First-principles data

| Compound | Space group | Theory | Remark | Result |
|---|---|---|---|---|
| ordered In0.5Ga0.5MoO4 | P-3m1 | r²SCAN+U | - | stiffness coefficient c11 124 GPa; stiffness coefficient c12 60.6 GPa; stiffness coefficient c13 21.1 GPa; stiffness coefficient c33 38.5 GPa; stiffness coefficient c44 18.8 GPa; stiffness coefficient c14 0.6 GPa |
| Mn2Fe3CrP6O24 | P1 | r²SCAN+U | - | stiffness coefficient c45 3.9 GPa; stiffness coefficient c46 -0.5 GPa; stiffness coefficient c56 10.0 GPa |
| Ca2ZnAl | Amm2 | DFT (r2SCAN) | - | stiffness coefficient c44 18.5 GPa; stiffness coefficient c55 32.6 GPa; stiffness coefficient c66 35.4 GPa |
| MgInCrS4 | Imma | DFT (r2SCAN) | - | stiffness coefficient c44 44.2 GPa; stiffness coefficient c55 43.9 GPa; stiffness coefficient c66 18.6 GPa |
| V2CrO4 | I41/a | r²SCAN+U | - | stiffness coefficient c11 327 GPa; stiffness coefficient c12 151 GPa; stiffness coefficient c13 106 GPa; stiffness coefficient c33 157 GPa; stiffness coefficient c44 75.0 GPa; stiffness coefficient c66 91.5 GPa |
| Pb2B2O5 | P1 | DFT (r2SCAN) | - | stiffness coefficient c44 43.6 GPa; stiffness coefficient c55 34.5 GPa; stiffness coefficient c66 19.6 GPa; stiffness coefficient c14 -0.1 GPa; stiffness coefficient c15 -4.3 GPa; stiffness coefficient c16 -4.3 GPa |
| In4PdY5 | P4/mmm | DFT (r2SCAN) | - | stiffness coefficient c11 89.5 GPa; stiffness coefficient c12 50.9 GPa; stiffness coefficient c13 58.5 GPa; stiffness coefficient c33 85.3 GPa; stiffness coefficient c44 43.9 GPa; stiffness coefficient c66 40.9 GPa |
| Mn5Fe2 | C2/c | DFT (r2SCAN) | - | stiffness coefficient c46 32.9 GPa |
| Cu2NiSnO4 | P2/m | r²SCAN+U | - | stiffness coefficient c46 0.1 GPa |
| Y6Sb5Te | C2/m | r²SCAN+rVV10 | - | stiffness coefficient c44 57.9 GPa; stiffness coefficient c55 57.8 GPa; stiffness coefficient c66 43.3 GPa; stiffness coefficient c15 -20.5 GPa; stiffness coefficient c25 20.3 GPa; stiffness coefficient c35 -0.1 GPa |
| C23H32N4 | P1 | r²SCAN+rVV10 | - | stiffness coefficient c24 -0.9 GPa; stiffness coefficient c25 -3.4 GPa; stiffness coefficient c26 -3.1 GPa; stiffness coefficient c34 -3.3 GPa; stiffness coefficient c35 -4.4 GPa; stiffness coefficient c36 0.5 GPa |
| Sc5VN6 | C2/m | DFT (r2SCAN) | - | stiffness coefficient c46 -19.4 GPa |
| IrY2Si3 | Fmmm | DFT (r2SCAN) | - | stiffness coefficient c44 92.8 GPa; stiffness coefficient c55 57.5 GPa; stiffness coefficient c66 55.4 GPa |
| LaH6P3O6 | P-1 | DFT (r2SCAN) | - | stiffness coefficient c24 3.1 GPa; stiffness coefficient c25 -1.5 GPa; stiffness coefficient c26 4.0 GPa; stiffness coefficient c34 3.7 GPa; stiffness coefficient c35 -2.3 GPa; stiffness coefficient c36 -4.0 GPa |
| Zr4TiIn5 | P4/mmm | DFT (r2SCAN) | - | stiffness coefficient c11 174 GPa; stiffness coefficient c12 49.8 GPa; stiffness coefficient c13 74.2 GPa; stiffness coefficient c33 144 GPa; stiffness coefficient c44 80.5 GPa; stiffness coefficient c66 32.6 GPa |
| IrNi3Co2 | Cmmm | DFT (r2SCAN) | - | stiffness coefficient c44 151 GPa; stiffness coefficient c55 134 GPa; stiffness coefficient c66 178 GPa |
| NiPd4Cu4 | I4/mmm | DFT (r2SCAN) | - | stiffness coefficient c11 283 GPa; stiffness coefficient c12 90.3 GPa; stiffness coefficient c13 146 GPa; stiffness coefficient c33 227 GPa; stiffness coefficient c44 85.5 GPa; stiffness coefficient c66 27.2 GPa |
| Cu3Ba2NaS5 | C2/m | DFT (r2SCAN) | - | stiffness coefficient c11 81.5 GPa; stiffness coefficient c12 44.1 GPa; stiffness coefficient c13 36.8 GPa; stiffness coefficient c22 71.8 GPa; stiffness coefficient c23 39.6 GPa; stiffness coefficient c33 84.9 GPa |
| MgSe | I4/m | r²SCAN+rVV10 | elastically unstable | stiffness coefficient c16 -4.9 GPa |
| Al4CON2 | I-42m | DFT (r2SCAN) | - | stiffness coefficient c11 258 GPa; stiffness coefficient c12 157 GPa; stiffness coefficient c13 142 GPa; stiffness coefficient c33 294 GPa; stiffness coefficient c44 162 GPa; stiffness coefficient c66 172 GPa |
| NaBe2AsH2 | P21/m | DFT (r2SCAN) | - | stiffness coefficient c44 5.6 GPa; stiffness coefficient c55 17.5 GPa; stiffness coefficient c66 3.6 GPa; stiffness coefficient c15 5.6 GPa; stiffness coefficient c25 1.5 GPa; stiffness coefficient c35 -7.9 GPa |
| ErO2H2Cl | P21/m | r²SCAN+rVV10 | - | stiffness coefficient c11 122 GPa; stiffness coefficient c12 52.0 GPa; stiffness coefficient c13 20.5 GPa; stiffness coefficient c22 169 GPa; stiffness coefficient c23 44.7 GPa; stiffness coefficient c33 101 GPa |
| YAgF4 | I41/amd | DFT (r2SCAN) | - | stiffness coefficient c11 126 GPa; stiffness coefficient c12 77.4 GPa; stiffness coefficient c13 66.3 GPa; stiffness coefficient c33 160 GPa; stiffness coefficient c44 27.3 GPa; stiffness coefficient c66 24.2 GPa |
| AuAgSe | C2/m | DFT (r2SCAN) | - | stiffness coefficient c11 46.7 GPa; stiffness coefficient c12 18.8 GPa; stiffness coefficient c13 20.5 GPa; stiffness coefficient c22 39.0 GPa; stiffness coefficient c23 37.7 GPa; stiffness coefficient c33 76.5 GPa |
| Sn2Al3AuSc3 | P-62m | DFT (r2SCAN) | - | stiffness coefficient c11 128 GPa; stiffness coefficient c12 70.5 GPa; stiffness coefficient c13 59.4 GPa; stiffness coefficient c33 161 GPa; stiffness coefficient c44 49.9 GPa |
| Sr3CaHf4O12 | Pm | DFT (r2SCAN) | - | stiffness coefficient c46 1.5 GPa |
| AgFeS2O8 | C2/m | r²SCAN+U | - | stiffness coefficient c46 -11.3 GPa |
| Ti5CsTe8 | C2/m | r²SCAN+rVV10 | - | stiffness coefficient c46 5.0 GPa |
| ScTiMo2C3 | Cm | DFT (r2SCAN) | - | stiffness coefficient c44 117 GPa; stiffness coefficient c55 88.1 GPa; stiffness coefficient c66 127 GPa; stiffness coefficient c15 -24.0 GPa; stiffness coefficient c25 -15.4 GPa; stiffness coefficient c35 -20.4 GPa |
| CsSeCN | Pnma | r²SCAN+rVV10 | - | stiffness coefficient c11 23.5 GPa; stiffness coefficient c12 7.8 GPa; stiffness coefficient c13 16.8 GPa; stiffness coefficient c22 29.3 GPa; stiffness coefficient c23 6.7 GPa; stiffness coefficient c33 32.3 GPa |
| Co-1212 (CoCu2YSr2O7) | - | r²SCAN+U | - | stiffness coefficient c44 67.2 GPa; stiffness coefficient c55 49.6 GPa; stiffness coefficient c66 51.0 GPa |
| CaK2P2O7 | P21/c | DFT (r2SCAN) | - | stiffness coefficient c44 21.5 GPa; stiffness coefficient c55 19.4 GPa; stiffness coefficient c66 37.2 GPa; stiffness coefficient c15 2.2 GPa; stiffness coefficient c25 -13.0 GPa; stiffness coefficient c35 -4.7 GPa |